Calculated properties

formula & symmetry & theory & result \\
\hline
Nb4Ta5Ti & P4/mmm, tetragonal & DFT-r2SCAN & mean Bader charge on titanium atoms 0.91 e; mean Bader charge on tantalum atoms -0.24 e; mean Bader charge on niobium atoms 0.07 e \\
ZnBiAgO4 & Imma, orthorhombic & DFT-r2SCAN & mean Bader charge on silver atoms 0.70 e; mean Bader charge on bismuth atoms 2.46 e; mean Bader charge on zinc atoms 1.36 e; mean Bader charge on oxygen atoms -1.13 e \\
RhCrO4 & P2_1/c, monoclinic & r2SCAN+U & mean Bader charge on chromium atoms 2.07 e; mean Bader charge on rhodium atoms 1.73 e; mean Bader charge on oxygen atoms -0.95 e \\
Cu9GaAl2 & P4/mmm & DFT-r2SCAN & mean Bader charge on copper atoms -0.38 e; mean Bader charge on gallium atoms 0.23 e; mean Bader charge on aluminum atoms 1.61 e \\
Cu2Pd7Ba3 & R-3m, rhombohedral & DFT-r2SCAN & mean Bader charge on barium atoms 1.21 e; mean Bader charge on palladium atoms -0.53 e; mean Bader charge on copper atoms 0.06 e \\
Sc2Pr2BaO7 & P4_2/mnm, tetragonal & DFT-r2SCAN & mean Bader charge on barium atoms 1.55 e; mean Bader charge on praseodymium atoms 2.17 e; mean Bader charge on scandium atoms 2.06 e; mean Bader charge on oxygen atoms -1.43 e \\
SnGa3Ir4Ca2 & P-4m2, tetragonal & DFT-r2SCAN & mean Bader charge on calcium atoms 1.46 e; mean Bader charge on iridium atoms -1.26 e; mean Bader charge on gallium atoms 0.48 e; mean Bader charge on tin atoms 0.69 e \\
Ba6PtAu2Zn & R3 & DFT-r2SCAN & mean Bader charge on barium atoms 1.04 e; mean Bader charge on platinum atoms -1.85 e; mean Bader charge on gold atoms -1.52 e; mean Bader charge on zinc atoms -1.37 e \\
PuUTl2S4 & P2/m, monoclinic & r2SCAN+rVV10 & mean Bader charge on thallium atoms 0.59 e; mean Bader charge on uranium atoms 1.96 e; mean Bader charge on plutonium atoms 1.74 e; mean Bader charge on sulfur atoms -1.22 e \\
Fe2RhPt4Cu & P4mm & DFT-r2SCAN & mean Bader charge on iron atoms 0.80 e; mean Bader charge on rhodium atoms 0.21 e; mean Bader charge on platinum atoms -0.55 e; mean Bader charge on copper atoms 0.37 e \\
Sr2RuRh3Si4 & P-4m2 & DFT-r2SCAN & mean Bader charge on strontium atoms 1.39 e; mean Bader charge on ruthenium atoms -0.98 e; mean Bader charge on rhodium atoms -1.01 e; mean Bader charge on silicon atoms 0.31 e \\
Ga3In3PtGe2 & P-62m, hexagonal & DFT-r2SCAN & mean Bader charge on platinum atoms -1.33 e; mean Bader charge on indium atoms 0.50 e; mean Bader charge on gallium atoms 0.34 e; mean Bader charge on germanium atoms -0.59 e \\
C16H13N3O & Pc & r2SCAN+rVV10 & mean Bader charge on carbon atoms 0.22 e; mean Bader charge on hydrogen atoms 0.13 e; mean Bader charge on oxygen atoms -1.29 e; mean Bader charge on nitrogen atoms -1.32 e \\
Ca3Pt3Cu & Cmcm & DFT-r2SCAN & mean Bader charge on calcium atoms 1.38 e; mean Bader charge on platinum atoms -1.36 e; mean Bader charge on copper atoms -0.07 e \\
Ga4Mg4Ba5 & I4/m, tetragonal & DFT-r2SCAN & mean Bader charge on barium atoms 0.94 e; mean Bader charge on magnesium atoms 1.12 e; mean Bader charge on gallium atoms -2.29 e \\
C9H12BNO4 & P2_1, monoclinic & r2SCAN+rVV10 & mean Bader charge on carbon atoms 0.12 e; mean Bader charge on hydrogen atoms 0.27 e; mean Bader charge on boron atoms 2.29 e; mean Bader charge on oxygen atoms -1.36 e; mean Bader charge on nitrogen atoms -1.16 e \\